First-principles data

At the r2SCAN+rVV10 shifted to the HSE06 gap level, Cs₃La₃US₈ in R-3m shows an index of refraction at 589 nm for light polarized perpendicular to the c-axis of 2.14 and a real part of the refractive index for E ∥ c at 589 nm of 1.98.
At the hybrid DFT (HSE06) level, Rb2AsF5 in Cmcm shows a computed minimum vertical gap between the valence and conduction bands of 6.74 eV and a computed E_g (with SOC) of 6.62 eV.